DFT results

compound & space group & theory & mean-field transition temperature TMF without 4f moments [K] & Curie–Weiss temperature excluding 4f moments [K] & magnon bandwidth W [meV] & fastest spin-wave speed [km/s] \\
\hline
triclinic V₂Ho₅O₁₂ & #2 & r2SCAN+U & 543 & 495 & 1100 & 17 \\